DFT results

According to r2SCAN, half-Heusler LuPtBi has a volume of the conventional unit cell of 291.2 Å³, a number of atoms in the cell of 12 and a volume per atom of 24.27 Å³. At the r2SCAN level, Sc₂Pt₃Ge (scandium platinum germanide) (P6₃/mmc, No. 194) shows a cell volume of 203.0 Å³ and a number of formula units Z of 2.